At the r2SCAN level, a (11-20)-oriented intermetallic MnCoGa surface (space group P-3m1, trigonal) shows a work function φ of 4.64 eV.
According to EAM (force field), intermetallic Co3Cu2Al (space group C2/m, monoclinic) (remark: doubtful: it relaxed to a cell whose proportions differ from the given one's by over 8%) has a cell volume per atom of 12.1 Å³ per atom.
According to r2SCAN+rVV10 with HSE06 band edges, a copper-on-zinc antisite defect in AgCuZnSiTe4 (space group I-4, tetragonal) has a (-/0) charge transition level above the VBM of 0.04 eV and a (-/0) charge transition level below the CBM of 0.94 eV.
According to r2SCAN with spin–orbit coupling, electrons in niobium rhodium gallium antimonide Nb2Rh2GaSb (space group I-42d, tetragonal) (remark: The undoped crystal's own electrons and holes change the coefficient by 10 μV/K or more up to 10¹⁸ per cm³ at 600 K and up to 10¹⁹ at 900 K, and the second set's often at heavier doping and lower temperature too. Those values hang on the gap, and on giving electrons and holes the same relaxation time. HSE06 gives these bands a gap of 0.91 eV) has a Seebeck coefficient S at T = 900 K and doping concentration 1e+18 cm⁻³ of -193 μV/K, a Seebeck coefficient S at T = 900 K and doping concentration 1e+19 cm⁻³ of -326 μV/K, a Seebeck coefficient S at T = 900 K and doping concentration 1e+20 cm⁻³ of -212 μV/K and a Seebeck coefficient S at T = 900 K and doping concentration 1e+21 cm⁻³ of -70 μV/K.
At the HSE06 level, Na3NO4 (space group Pbca, orthorhombic) shows a computed minimum direct band gap of 5.91 eV and a computed E_gap with SO coupling of 5.91 eV.
According to HSE06, LuSc2InGaN5 (space group Imm2, orthorhombic) has a cell volume per atom of 11.6 Å³ per atom.
At the r2SCAN+rVV10 level, C20H14N6PdS4 (space group P-1) shows a shear modulus of 5.0 GPa, a Young's modulus (Y) of 13.5 GPa, a Poisson's ratio (μ) of 0.34, a D_calc of 1.85 g/cm^3, a bulk modulus under hydrostatic loading of 12.8 GPa and an elastic anisotropy index Aᵁ of 8.9.
At the r2SCAN level, IrAsSe (space group Pca21) (at 600 K) shows a median free path of the heat carriers of 59 nm, a v_median of heat-carrying phonons of 2.9 km s⁻¹ and a median relaxation time τ of the heat carriers of 19 ps.
According to PBEsol, the gallium aluminum arsenide Ga2AlAs3 (space group P3m1, trigonal) (P = 2 GPa) has a lowest optical phonon frequency at Γ (imaginary shown as negative) of 54.51 cm⁻¹, a directionally averaged lattice thermal conductivity κ_L at 300 K of 33.31 W/mK, an in-plane (⊥ c) lattice thermal conductivity at 300 K of 35.71 W/mK and a mean phonon thermal conductivity κ_ph at 300 K, excluding phonon-isotope scattering of 33.78 W/mK.
At the r2SCAN level, BaIr2P2 (space group I4/mmm) shows a critical temperature T_c (Coulomb pseudopotential μ* = 0.10) of 3.4 K and a critical temperature T_c (Coulomb pseudopotential μ* = 0.16) of 1.4 K.
At the r2SCAN level, a neutral nitrogen monovacancy in zirconium titanium nitride ZrTi5N6 (space group C2/m, monoclinic) (N-rich conditions) shows a formation energy E_f of 3.01 eV.
According to r2SCAN+rVV10 shifted to the HSE06 gap, C28H22N2Nd2O18 (space group P-1) has a refractive index at 589 nm for light polarized at 18° to b of 1.66, a refractive index n at 42° from [100] (λ = 589 nm) of 1.82 and a refractive index (589 nm, 50° from c) of 2.06.
At the HSE06 level, a (100)-oriented surface of barium zirconium nitride BaZrN2 (space group P4/nmm, tetragonal) (BaZrN2-terminated, with BaZrN2 beneath, from the bulk band edges) shows a VBM depth below vacuum of 3.25 eV.
At the r2SCAN level, CaAu5Zn (space group I-4m2) shows an Au 5d orbital occupancy per atom of 9.8, a centre of gravity of the occupied Au 5d states with respect to the Fermi energy of -4.60 eV, a Zn 3d orbital occupancy per atom of 10 and a centre of gravity of the occupied Zn 3d states with respect to the Fermi energy of -7.56 eV.
At the r2SCAN+U level, the thallium mercury plutonium oxide Tl4HgPu3O12 (space group C2/m, monoclinic) shows a ΔH_f of -1.86 eV atom⁻¹.
According to r2SCAN, intermetallic YTi3Fe8 (space group R3m, rhombohedral) has a spontaneous magnetization of 0.93 T and a spin polarization P at the Fermi energy of -20 %.
According to r2SCAN, the 99Ru Mössbauer spectrum of scandium manganese ruthenium boride Sc2MnRu5B2 (space group P4/mbm, tetragonal) has a mean IS (vs. metallic Ru) of -0.13 mm/s.
At the r2SCAN with HSE06's shift level, amorphous Zr0.67Ti0.21Hf0.12Ox (remark: a learned potential made the glass) shows a computed optical band gap E_g from the Tauc plot of 4.546 eV and a n at 633 nm of 2.210.
At the r2SCAN with spin–orbit coupling level, Rb3YSb2O6 (space group P-3m1, trigonal) shows a spin-orbit-induced spin splitting in the valence band of 0.00 meV, a valence-band spin-splitting coefficient α of 0.00 eV Å, a spin splitting of the conduction band of 0.00 meV and a spin-splitting coefficient α_CB of 0.00 eV Å.
At the r2SCAN level, the potassium copper uranium sulfide K2Cu3US5 (space group Cmcm, orthorhombic) (absolute temperature 300 K) shows a v_median of heat carriers along the axis of smallest κ of 1.4 km s⁻¹ and a median lifetime of phonons carrying heat along the worst-conducting direction of 18 ps.
According to r2SCAN+rVV10, CsCeSiS4 (space group Pnma, orthorhombic) has a normalized volume derivative of the magnetic moment, (V/M)(dM/dV) of 0.05 and a bulk modulus under hydrostatic loading of 25.4 GPa.
According to r2SCAN, the silver niobium oxide AgNbO3 (space group R3c, rhombohedral) has a shear modulus of 35.0 GPa, a Young's modulus (Y) of 97.2 GPa, a Poisson's ratio (μ) of 0.39, a D_calc of 6.73 g/cm^3, a bulk modulus under hydrostatic loading of 145 GPa and an elastic anisotropy index Aᵁ of 1.9. In the lab, AgNbO3 (phase not stated) shows a density of 6.8 g/cm³ (theoretical (X-ray) density).
According to r2SCAN+rVV10, a neutral tellurium monovacancy in magnesium cadmium telluride MgCdTe2 (space group Pmc21, orthorhombic) (under Te-rich growth conditions, 2a site at x = 0, y = 0.16, z = 0.63) has a formation energy of the unrelaxed defect of 4.09 eV and a net magnetic moment change Δμ of 0.0 μ_B.
According to r2SCAN with HSE06 band edges, oxygen replacing antimony in terbium copper antimonide Tb3Cu3Sb4 (space group I-43d, cubic) has a no-phonon line energy for electron trapping by the defect in charge state +1 of 0.38 eV, an E_rel (e⁻ capture at q = +1) of 0.51 eV, an average phonon energy for electron capture in charge state +1 of 5 meV, a lower bound on the electron–phonon coupling strength (Huang–Rhys S) for electron capture at defect charge +1 of 94.5 and a classical nonradiative multiphonon (NMP) barrier for electron capture in charge state +1 of 0.01 eV.
According to r2SCAN, the tantalum titanium silicide TaTiSi (space group P4/nbm, tetragonal) (2/2 superlattice) has an average DOS within approximately ±0.4 eV of the Fermi level of 0.547 states/eV per atom.
At the PBEsol level, the titanium niobium nitride Ti3NbN4 (space group Pmm2, orthorhombic) shows a D_calc of 6.181 g/cm^3, an average nearest-neighbor distance ⟨d_NN⟩ of 2.141 Å, a length of lattice vector a of 2.890 Å, a unit-cell parameter b of 5.439 Å, a unit-cell parameter c of 5.000 Å and a mean distance between the titanium site and the 6 closest atoms of 2.146 Å.
At the PBEsol+DMFT at 600 K level, YSnRuO6 (space group P-31c) (double counting: following, bands: pbesol, kelvin: 600) shows a DMFT magnetic-ion character of the band-edge states (lesser of the two edge values, 0 if there is no gap or a broad band defines it) of 50 %.
At the r2SCAN level, BiScO3 (space group R3m) shows a stiffness matrix element C11 of 187 GPa, a stiffness matrix element C12 of 82.7 GPa, a stiffness matrix element C13 of 41.6 GPa, a stiffness matrix element C33 of 133 GPa, a stiffness matrix element C44 of 28.4 GPa and a stiffness matrix element C14 of -6.8 GPa.
At the r2SCAN with HSE06 band edges level, interstitial Cd in Cd3BeS4 (space group P-43m) (in the growth that favours it most) (remark: further charges may be stable) shows an energy of defect formation with the Fermi level at the gap centre of 1.59 eV.
At the r2SCAN level, Sc4TeSe3 (space group Pmmm, orthorhombic) shows a bare conduction-electron plasma energy E_p of 4.55 eV, a minimum unscreened plasma energy over polarizations of 3.61 eV, a lowest bulk plasmon energy of 2.24 eV, a transparency window width above the plasmon energy of 0.00 eV, a Q_LSP (−ε′/ε″) at 633 nm of 0.91 and a total solar absorptance of an opaque surface of 44 %.
At the HSE06 level, EuAgSeF (space group P4/nmm) shows a largest single-site spin moment (m_max) of 6.851 μ_B.
According to r2SCAN, the zirconium platinum oxide Zr4Pt2O (space group I4/mmm, tetragonal) has a L* value of 76, a CIELAB a* of 0.00, a CIELAB b* of 0.00 and a CIE 1976 a,b chroma of 0.00.